Simulation summary

Calculations on C54 TiGe2 (Fddd) (-2% isotropic strain within the (100) plane) with r²SCAN yield a longest distance from Ti to its first shell of neighbours of 2.921 Å and a strain normal to the (100) plane of 0.896 %.